DFT results

According to DFT (r2SCAN), monoclinic V₂PtBaO₈ (C2/m) has a b-axis electron effective mass of 1.1 m0, an electron effective mass in a direction tilted 4 degrees from the a axis of 1.5 m0 and an electron effective mass at 4° from c* of 9.9 m0.
At the DFT (r2SCAN) level, monoclinic CuBiS₂ (Pm) shows an electron effective mass along a direction 7° from [101̄] of 0.30 m0, an electron effective mass along a direction 17° from [101] of 0.56 m0 and a b-axis electron effective mass of 0.69 m0.
According to DFT (r2SCAN), trigonal TaTiInO₆ (P3̄1c) has an ab-plane effective electron mass of 1.1 m0 and a conduction-band effective mass along c of 1.2 m0.
At the r2SCAN+U level, CuCoF4 (I4/mcm) shows an ab-plane effective electron mass of 11 m0 and a conduction-band effective mass along c of 2.6 m0.
At the DFT (r2SCAN) level, Na3LiTi2O6 (C2/m) shows an effective mass of conduction electrons along a direction inclined 2° to the reciprocal lattice vector a* of 3.0 m0, a b-axis electron effective mass of 3.2 m0 and a conduction-band effective mass at 2° from the c axis of 5.1 m0.
At the r2SCAN+rVV10 level, triclinic C₁₀H₈N₂Se (P1̄) shows an electron effective mass at 2° from c* of 1.5 m0, an electron effective mass in a direction tilted 16 degrees from the a axis of 2.6 m0 and an electron effective mass along a direction 14° from [110] of 7.6 m0.
At the r2SCAN+rVV10 level, KCaPrBr6 (P-31c) shows an ab-plane effective electron mass of 3.5 m0 and a conduction-band effective mass along c of 11 m0.
At the r2SCAN+rVV10 level, tetragonal VCs₄S₄ (P4₂/nmc) shows an ab-plane effective electron mass of 4.0 m0 and a conduction-band effective mass along c of 8.9 m0.